{"compound": "orthorhombic PtPd2Ti", "space_group": "Cmcm", "method": "r2SCAN", "E_above_hull [meV per atom]": 16, "cohesive energy [eV/atom]": 5.40, "total DOS at the Fermi energy [per eV per atom]": 0.30, "γ_band [mJ/(mol K²)]": 2.84, "calculated density [g/cm^3]": 12.73, "formation energy with SOC [eV/atom]": -0.748}